DFT results

| crystal | space group | case | theory | remark | result |
|---|---|---|---|---|---|
| Al5GaN5P | Cm, #8 | neutral nitrogen vacancy defect (Vac_N) (site 5 of 5), 36-atom cell | DFT (PBEsol) | doubtful: two programs disagree under PBEsol | total magnetization of the cell 1 μB |
| SnHfSrRaO6 | F-43m, #216 | niobium incorporated on the hafnium sublattice (Nb_Hf), 1 in 4 | PBEsol+SOC | - | total magnetization of the cell 0.994 μB; maximum spin magnetic moment on a single atom 0.692 μB; largest single-atom μ_orb (magnitude) 0.332 μB |
| AlGaInN3 | Cc, #9 | mercury incorporated on the indium sublattice (Hg_In), 1 in 6 | DFT (PBEsol) | - | total magnetization of the cell 0.963 μB; maximum spin magnetic moment on a single atom 0.149 μB |
| LaTaO4 | Cmc21 | Mo substituting for La, 1 in 4 | WC | - | total magnetization of the cell 3 μB; maximum spin magnetic moment on a single atom 2.380 μB |
| ordered GaSe0.5S0.5 | - | bismuth incorporated on the selenium sublattice (Bi_Se) in a sheet, 1 in 8 | r2SCAN meta-GGA | - | total magnetization of the cell 1 μB; maximum spin magnetic moment on a single atom 0.248 μB |
| TiSiO4 | F-43m, #216 | vanadium incorporated on the silicon sublattice, 1 in 4 | DFT (PBEsol) | - | total magnetization of the cell 0.999 μB; maximum spin magnetic moment on a single atom 0.708 μB |
| ordered Mg0.125Zn0.875S0.875Se0.125 | P3m1, #156 | nitrogen incorporated on the sulfur sublattice (N_S) (site 6 of 7), 1 in 21 | r2SCAN+D3(BJ)-ATM | doubtful | total magnetization of the cell 0.368 μB; maximum spin magnetic moment on a single atom 0.081 μB |
| Ca3BPO3 | P63/mmc | Ge substituting for B, 1 in 6 | DFT-LDA | - | total magnetization of the cell 1.002 μB; maximum spin magnetic moment on a single atom 0.170 μB |
| Zn2AcPN4 | I-42m, #121 | neutral nitrogen vacancy defect (Vac_N), 32-atom cell | r2SCAN meta-GGA | - | total magnetization of the cell 1 μB; maximum spin magnetic moment on a single atom 0.052 μB |
| beta-PbO2 | P4_2/mnm, #136 | lutetium incorporated on the lead sublattice (Lu_Pb), 12.5% Lu | BEEF-vdW | doubtful | total magnetization of the cell 0.260 μB; maximum spin magnetic moment on a single atom 0.044 μB |
| Sb4Te3 | R-3m, #166 | chromium incorporated on the antimony sublattice (Cr_Sb) (3-fold site), 1 in 16 | r2SCAN meta-GGA | - | total magnetization of the cell 3 μB; maximum spin magnetic moment on a single atom 3.701 μB |
| Al2V2O7 | C2/c | neutral V vacancy, 44-atom cell | mTASK | - | total magnetization of the cell 3 μB; maximum spin magnetic moment on a single atom 1.058 μB |
| K2NiF4-type VSr2O4 | - | manganese incorporated on the vanadium sublattice (Mn_V), 1 in 5 | HISS | - | total magnetization of the cell 7 μB; maximum spin magnetic moment on a single atom 2.768 μB |
| VTiZr2S8 | P2/m, #10 | chlorine incorporated on the sulfur sublattice (Cl_S) (site 4 of 4), 1 in 16 | HSE12 | - | total magnetization of the cell 3 μB; maximum spin magnetic moment on a single atom 1.801 μB |